compound & space group & functional & adsorption energy of whole CH4 in r2SCAN [eV] \\
\hline
Ta$_{2}$MoIr (1 1 0) & #225 & DFT-r2SCAN & -0.13 \\